- Ti4IrN2 in #63: DFT (r2SCAN) cell volume 346.1 Å³, number of atoms in the cell 28
- HfGeO4 (hafnium germanate) in #20: DFT (PBEsol) cell volume 602.8 Å³, number of formula units Z 4, volume per atom 25.12 Å³
- Mg2Mn3Fe7O16 in #6: r²SCAN+U cell volume (Z = 1) 306.9 Å³, volume per atom 10.96 Å³
- Mn4InAl3 in Pmmm: DFT (r2SCAN) cell volume 120.2 Å³, number of atoms in the cell 8
- γ-silver sulfide iodide: rev-vdW-DF2 cell volume (hexagonal axes, 15 atoms) 347.6 Å³
- Fe3Pd in P4/nmm: DFT (r2SCAN) cell volume (8 atoms) 102.6 Å³
- Mo3Te3Br in R-3: r²SCAN+rVV10 cell volume (hexagonal axes, 42 atoms) 1087 Å³, volume per atom 25.89 Å³
- AcAlTe2 in #11: DFT-LDA cell volume (Z = 2) 237.1 Å³
- CeSe2Br2 in #12: r²SCAN+rVV10 cell volume 621.6 Å³, number of atoms in the cell 20
- Ti2NiPdAu2Al2 in #115: DFT (r2SCAN) cell volume (8 atoms) 121.1 Å³
- Mn2As (dimanganese arsenide) in #129: DFT (r2SCAN) cell volume 94.14 Å³, number of formula units Z 2
- perovskite strontium germanate: DFT (r2SCAN) cell volume (5 atoms) 55.00 Å³, volume per atom 11.00 Å³
- MnFe4Pt3 in Pmm2: MACE-MPA-0 (machine-learned potential) (remark: not the ground state) cell volume (8 atoms) 110.2 Å³
- MgPt6Sn in #123: DFT-LDA cell volume 122.1 Å³, number of formula units Z 1
- Sn2GeSiO8 in #156: MACE-MPA-0 (machine-learned potential) cell volume 285.1 Å³, number of atoms in the cell 12
- Zr6IrBiSb in #174: DFT (r2SCAN) cell volume 200.3 Å³, number of formula units Z 1, volume per atom 22.26 Å³
- C2H14F4O5SZr in P-1: SevenNet-0+D3(BJ) (machine-learned potential) cell volume (Z = 2) 515.5 Å³, volume per atom 9.546 Å³
- LiAgTe in #129: HSEsol cell volume (6 atoms) 128.2 Å³
- InSiAs in #44: r²SCAN+rVV10 cell volume 301.2 Å³, number of formula units Z 4
- AuCd2GaTe4 in #121: hybrid DFT (HSE06) cell volume (Z = 2) 522.0 Å³
- Cu2CdSiSSe3 in #8: PET-OMAD-S (machine-learned potential) cell volume 336.4 Å³, number of atoms in the cell 16
- Pd2SiGe in #26: DFT (PBEsol) cell volume 121.5 Å³, number of formula units Z 2, volume per atom 15.18 Å³
- HfZrMoZn in #99: DFT (r2SCAN) cell volume (Z = 1) 73.60 Å³
- C12H4I4Te2S4 in #2: rVV10 cell volume 514.7 Å³, number of atoms in the cell 26